At the r2SCAN+U level, Y11PdW12O48 [Pm] (remark: the magnetic order is undecided) shows a magnetic moment per atom of 0.1 Bohr magnetons per atom.

According to r2SCAN+rVV10, Pu2Na3Cl8 [C2/m] has a magnetic moment per atom of 0.8 Bohr magnetons per atom.

According to DFT-HSE06, K4BaTeBr4 [I4/m] has a magnetic moment per atom of 0.0 Bohr magnetons per atom.

At the DFT-r2SCAN level, BiTi4N [Cmcm] shows a magnetic moment per atom of 0.0 Bohr magnetons per atom.

As measured, FeV (Pm-3m) has a saturation moment per atom of 0.49 μB (CuZn type, 0 K, ordered state). According to DFT-r2SCAN, B2 FeV (remark: doubtful) has a magnetic moment per atom of 0.4 Bohr magnetons per atom.

According to DFT-r2SCAN, AlTiBr6 [R-3] has a magnetic moment per atom of 0.1 Bohr magnetons per atom.

According to r2SCAN+rVV10, C12H8Cl2CoN4 [Fdd2] has a magnetic moment per atom of 0.1 Bohr magnetons per atom.

At the DFT-r2SCAN level, TiCo2Ir [P4/mmm] shows a magnetic moment per atom of 0.7 Bohr magnetons per atom.